Calculated properties

1. sperrylite (PtAs2), at a temperature of 300 K: r2SCAN cubic-to-harmonic force ratio in percent at classical thermal displacements 12, percent 4-phonon contribution to τ⁻¹ of heat-carrying phonons 2, off-diagonal contribution to lattice thermal conductivity in percent 0.00